1. A15 Ta3Ge (Pm-3n): MACE-MPA-0 (machine-learned potential) cell volume V 133.3 Å³, number of formula units Z 2